Simulation summary

formula  symmetry  functional  result
FeCo4  I4/mmm  EAM (force field)  unit cell volume 112.4 Å³; number of formula units Z 2; volume per atom 11.24 Å³
MoMn3Si2C2  P3m1  DFT-r2SCAN  unit cell volume (8 atoms) 89.36 Å³
TlAuS2  C2/c  DFT-r2SCAN  unit cell volume 453.8 Å³; number of formula units Z 4
Sn2GeSi  P-4m2  DFT (LDA)  unit cell volume 106.1 Å³; number of atoms in the cell 4; volume per atom 26.52 Å³
In15VSe16S8  Cm  r2SCAN+rVV10  unit cell volume (80 atoms) 2602 Å³; volume per atom 32.53 Å³
Bi16SiO19(SO3)7  P1  DFT-HSE06  unit cell volume 937.0 Å³; number of formula units Z 1
B1 MgS  -  DFT-r2SCAN  unit cell volume (8 atoms) 140.9 Å³; volume per atom 17.61 Å³
VW2Se4Te2  P3m1  rVV10  unit cell volume 211.1 Å³; number of atoms in the cell 9
KAgAmTe3  Cmcm  r2SCAN+rVV10  unit cell volume (Z = 4) 781.4 Å³; volume per atom 32.56 Å³
Mn5Si3-type Zr5Si3  P6_3/mcm  DFT-PBE  unit cell volume (Z = 2) 309.3 Å³; volume per atom 19.33 Å³
CdIrZn2  I-4m2  DFT (LDA)  unit cell volume 114.6 Å³; number of atoms in the cell 8; volume per atom 14.33 Å³
Be2Si2PSb3  C2  WC  unit cell volume 352.7 Å³; number of atoms in the cell 16
RbLu2TaO6  P2_1  DFT-PBEsol  unit cell volume (20 atoms) 263.6 Å³
Cs4Rb2Np2O9  R-3m  DFT-r2SCAN  unit cell volume (hexagonal axes, Z = 3) 1096 Å³
K3WO5  R-3m  DFT-r2SCAN  unit cell volume (hexagonal axes, 54 atoms) 1108 Å³
Li2Au3Cl6  C2/m  optB88-vdW  unit cell volume (Z = 2) 485.6 Å³
Cu2HgSnS4  I-42m  N12  unit cell volume (16 atoms) 335.8 Å³; volume per atom 20.99 Å³
K3LiGe4  Pnma  DFT-PBEsol  unit cell volume 917.4 Å³; number of formula units Z 4; volume per atom 28.67 Å³
TiWCo5Pt  Pmm2  vdW-DF-cx  unit cell volume 94.23 Å³; number of atoms in the cell 8; volume per atom 11.78 Å³
2H-CdI2  P-3m1  rVV10  unit cell volume 109.6 Å³; number of formula units Z 1
NbHfCN  R3m  DFT-PBEsol  unit cell volume (hexagonal axes) 135.0 Å³; number of atoms in the cell 12
ScMoB3  Cmcm  DFT-PBEsol  unit cell volume (20 atoms) 195.2 Å³
Co2Ta9S6  P-62m  DFT-r2SCAN  unit cell volume (17 atoms) 302.9 Å³
Ba3Er4O9  R32  DFT-HSE06  unit cell volume (hexagonal axes, Z = 3) 793.4 Å³
Cu2Al3  P-3m1  SevenNet-l3i5 (machine-learned potential)  unit cell volume 74.61 Å³; number of atoms in the cell 5; volume per atom 14.92 Å³
Ag32O16N15HS8  P1  r2SCANh  unit cell volume (Z = 1) 1086 Å³
rock-salt SrS  Fm-3m  r2SCAN+D3(BJ)  unit cell volume 217.4 Å³; number of formula units Z 4; volume per atom 27.17 Å³
MnFe(PO4)2  Pmc2_1  r2SCAN+U  unit cell volume 273.8 Å³; number of formula units Z 2; volume per atom 11.41 Å³
MoReO6  Fm-3m  DFT-r2SCAN  unit cell volume (32 atoms) 427.5 Å³
WC-type CrC  -  DFT-r2SCAN  unit cell volume 16.36 Å³; number of formula units Z 1
Sc3Au2Hg  P4/mmm  BEEF-vdW  unit cell volume (Z = 1) 124.9 Å³
AgMnBrCl6  C2  r2SCAN+U+rVV10  unit cell volume 518.6 Å³; number of formula units Z 2